| Formula | Space group | Method | Result |
|---|---|---|---|
| BaBeTiO4 | Cm | r²SCAN shifted to the HSE06 gap | refractive index at 589 nm (along c) 1.83; refractive index at 589 nm (along b) 1.84; refractive index at 589 nm (perpendicular to the bc plane) 1.86 |
| Na4Au2SbAs | Amm2 | r²SCAN shifted to the HSE06 gap | refractive index at 589 nm (along a) 2.56; refractive index at 589 nm (along b) 3.09; refractive index at 589 nm (along c) 4.75 |